Calculated properties

DFT-r2SCAN gives Pd12TaY3 (P4/mmm, #123) a mean Y Bader volume of 13.2 Å3, a mean Ta Bader volume of 13.1 Å3 and a mean Pd Bader volume of 17.8 Å3.
DFT-r2SCAN predicts that CsK2HoP2O8 (P-3m1, #164) has a mean Cs Bader volume of 32.5 Å3, a mean K Bader volume of 18.9 Å3, a mean Ho Bader volume of 12.9 Å3, a mean P Bader volume of 2.8 Å3 and a mean O Bader volume of 16.4 Å3.
DFT-r2SCAN gives Mg12Y (I4/mmm, #139) a mean Y Bader volume of 23.4 Å3 and a mean Mg Bader volume of 16.2 Å3.
DFT-r2SCAN gives Pd5MnSb (P4/mmm, #123) a mean Mn Bader volume of 11.2 Å3, a mean Pd Bader volume of 17.4 Å3 and a mean Sb Bader volume of 18.2 Å3.
DFT-r2SCAN gives ZrZnLa2O6 (R-3, #148) a mean La Bader volume of 18.4 Å3, a mean Zn Bader volume of 8.5 Å3, a mean Zr Bader volume of 9.6 Å3 and a mean O Bader volume of 13.0 Å3.
DFT-r2SCAN predicts that Rh2Mg2La (P4/mbm, #127) has a mean La Bader volume of 22.0 Å3, a mean Mg Bader volume of 6.1 Å3 and a mean Rh Bader volume of 29.7 Å3.
DFT-r2SCAN predicts that Rb2TiTeO6 (R3) has a mean Rb Bader volume of 23.7 Å3, a mean Ti Bader volume of 7.2 Å3, a mean Te Bader volume of 9.1 Å3 and a mean O Bader volume of 15.5 Å3.
r²SCAN+rVV10 predicts that AgTeSeCl (P2_1/c, #14) has a mean Ag Bader volume of 21.6 Å3, a mean Te Bader volume of 29.6 Å3, a mean Se Bader volume of 28.7 Å3 and a mean Cl Bader volume of 28.2 Å3.
DFT-r2SCAN predicts that Zr6Cu5Zn (Immm) has a mean Zr Bader volume of 16.0 Å3, a mean Cu Bader volume of 19.1 Å3 and a mean Zn Bader volume of 19.4 Å3.
DFT-r2SCAN gives SnAgTb (P6_3mc, #186) a mean Tb Bader volume of 18.6 Å3, a mean Ag Bader volume of 23.6 Å3 and a mean Sn Bader volume of 29.2 Å3.
DFT-r2SCAN predicts that URb2Sb3O12 (R-3m, #166) has a mean Rb Bader volume of 29.5 Å3, a mean U Bader volume of 14.0 Å3, a mean Sb Bader volume of 8.8 Å3 and a mean O Bader volume of 15.7 Å3.
DFT-r2SCAN predicts that ScPdLaS3 (P2_1/m, #11) has a mean La Bader volume of 20.4 Å3, a mean Pd Bader volume of 17.8 Å3, a mean Sc Bader volume of 10.2 Å3 and a mean S Bader volume of 24.4 Å3.
r²SCAN+U gives VTaMg2O6 (R3, #146) a mean Mg Bader volume of 4.7 Å3, a mean Ta Bader volume of 9.0 Å3, a mean V Bader volume of 8.0 Å3 and a mean O Bader volume of 13.2 Å3.
DFT-r2SCAN gives LaRh3Sn2 (P6mm) a mean La Bader volume of 22.8 Å3, a mean Rh Bader volume of 19.9 Å3 and a mean Sn Bader volume of 19.6 Å3.
DFT-r2SCAN predicts that Rh8Ni3 (C2/m, #12) has a mean Ni Bader volume of 10.6 Å3 and a mean Rh Bader volume of 14.0 Å3.
r²SCAN+U+rVV10 predicts that VCdTlBr6 (C2, #5) has a mean Tl Bader volume of 32.4 Å3, a mean Cd Bader volume of 17.0 Å3, a mean V Bader volume of 10.4 Å3 and a mean Br Bader volume of 37.0 Å3.